CuGa3Mg3 (#12) by DFT (r2SCAN) -> E_hull 30 meV/atom, cohesive energy 2.67 eV/atom, N(EF) 0.31 per eV per atom, band value of the electronic specific heat coefficient 5.11 mJ/(mol K²), density 4.50 g/cm^3
B2Ca2MgO6 (#12) by DFT (r2SCAN) -> CV at 50 K 20 J/(mol K), CV at 100 K 72 J/(mol K), CV at 200 K 143 J/(mol K), CV at 298 K 182 J/(mol K), CV at 600 K 236 J/(mol K), CV at 1000 K 258 J/(mol K)
glassy Sn0.8Si0.12W0.08O2.08 by r2SCAN+rVV10 (remark: a learned potential made the glass) -> vibrational entropy at 300 K 2.29 k_B per atom, zero point energy EZP 73.8 meV/atom
AlNiTa (#38) by DFT (r2SCAN) -> E_hull 34 meV/atom, cohesive energy 5.86 eV/atom, N(EF) 0.77 per eV per atom, band value of the electronic specific heat coefficient 5.43 mJ/(mol K²), density 10.61 g/cm^3, energy of formation including the spin-orbit interaction -0.457 eV/atom
Pt9CuIn2 (P4/mmm) by DFT (r2SCAN) -> E_hull 23 meV/atom, cohesive energy 5.30 eV/atom, N(EF) 0.96 per eV per atom, band value of the electronic specific heat coefficient 27.0 mJ/(mol K²), density 18.17 g/cm^3, energy of formation including the spin-orbit interaction -0.286 eV/atom
Ge3S2SeY6 (#12) by DFT (r2SCAN) -> E_hull 34 meV/atom, cohesive energy 5.40 eV/atom, N(EF) 0.16 per eV per atom, band value of the electronic specific heat coefficient 4.4 mJ/(mol K²), density 5.13 g/cm^3
TaTiW2 (#44) by PBEsol+DMFT -> electronic specific-heat coefficient γ 8.692 mJ/(mol K²)
Rh4Pt4Sb (I4/mmm) by DFT (r2SCAN) -> E_hull 37 meV/atom, cohesive energy 5.33 eV/atom, N(EF) 0.96 per eV per atom, band value of the electronic specific heat coefficient 20.43 mJ/(mol K²), density 16.15 g/cm^3, energy of formation including the spin-orbit interaction -0.103 eV/atom